Simulation summary

VWCo2Sb2 (P-4m2) / MACE-MPA-0 (machine-learned potential) / conventional cell volume (Z = 1): 100.4 Å³
Ba2PbHf2O7 (P4/nmm) / DFT (r2SCAN) / volume of the conventional unit cell (Z = 2): 371.5 Å³ / volume per atom: 15.48 Å³
Rb2AgVS4 (Fddd) / DFT (PBE) / volume of the conventional unit cell: 1905 Å³ / number of atoms in the cell: 64
ZrTiV3Ni (R3m) / DFT (PBEsol) / unit-cell volume (hexagonal axes): 263.0 Å³ / number of formula units Z: 3